Calculated properties

* BaCu2V2O8 (space group P-1): r2SCAN+U abs(CQ) for Cu 92.4 MHz, highest NQR transition frequency for Cu 46.3 MHz, V-site Vzz 1.63 ×10²¹ V/m², ηQ(V) 0.75, abs(CQ) for V 2.06 MHz, highest NQR transition frequency for V 0.414 MHz
* CoPtSbO6 (space group P42nm): r2SCAN+U mean Bader effective charge QB of Co 1.79 e, mean Bader effective charge QB of Pt 1.75 e, mean Bader effective charge QB of Sb 3.05 e, mean Bader effective charge QB of O -1.10 e
* Li3ScBi2 (space group P-3m1): DFT (PBEsol) mass per unit volume 6.544 g/cc, average nearest-neighbour interatomic distance 2.801 Å, a-axis length 4.541 Å, cell parameter along the c axis 6.874 Å, average Sc-site bond length (14 nearest neighbors) 3.313 Å
* AlInGa2S4Se2 (space group P1): MVS theoretical band gap 1.7 eV